HfO2 (Pca21), Si–La complex (Si_Hf–La_Hf) / r2SCAN / metastable transition level above valence band (-1/-2) 4.57 eV
β-Ga2O3, S substituting for O / r2SCAN (remark: S_O(+4) may not be converged; the host may rearrange around S_O(+4)) / metastable transition level above valence band (+4/+3) 0.70 eV
rutile SnO2 (P42/mnm), N on O's site next to interstitial H / HSE06 (remark: N_O–H_i(+5) may not be converged; the host may rearrange around N_O–H_i(+5)) / metastable transition level above valence band (+5/+4) 0.76 eV / metastable transition level below conduction band (+5/+4) 2.08 eV
alpha-quartz GeO2 (P3121), interstitial H / r2SCAN (remark: the host may rearrange around H_i(-1)) / metastable transition level above valence band (0/-1) 3.52 eV
wurtzite AlN (P63mc), H–Zn complex (H_i–Zn_Al) / r2SCAN / metastable transition level above valence band (0/-1) 4.57 eV / metastable transition level above valence band (-1/-2) 2.40 eV
InGaZnO4 (P2/m), vacancy–Sn complex (V_Ga–Sn_In), an ordered alloy / r2SCAN / metastable transition level above valence band (0/-1) 0.39 eV
cubic Y2O3, Si–Ca complex (Si_Y–Ca_Y) / HSE06 / metastable transition level above valence band (0/-1) 5.16 eV / metastable transition level below conduction band (0/-1) 0.50 eV / metastable transition level above valence band (-1/-2) 4.80 eV / metastable transition level below conduction band (-1/-2) 0.86 eV
bixbyite In2O3 (Ia-3), Si on In's site next to a vacancy of In / PBE0 (remark: the host may rearrange around Si_In–v_In(+1)) / metastable transition level above valence band (+1/0) 2.35 eV
monoclinic ZrO2 (P21/c), Sr on Zr's site next to Ti on Zr's site / HSE06 (remark: the host may rearrange around Sr_Zr–Ti_Zr(0)) / metastable transition level above valence band (0/-1) 1.69 eV / metastable transition level below conduction band (0/-1) 3.52 eV
alpha-Al2O3 (R-3c), N on O's site next to interstitial H / r2SCAN (remark: N_O–H_i(+4) may not be converged; the host may rearrange around N_O–H_i(+4)) / metastable transition level above valence band (+4/+3) -0.41 eV